Simulation summary

r2SCAN+rVV10 with HSE06 band edges predicts that thulium on the potassium site in K$_{3}$NbSe$_{4}$ (space group Pnma, orthorhombic) (8d site (0.06, 0.55, 0.29)) (remark: further charges may be stable) has a number of unpaired non-4f electrons (q = +2) of 0.00, a number of unpaired non-4f electrons (q = +1) of 1 and a number of unpaired non-4f electrons (q = 0) of 0.00.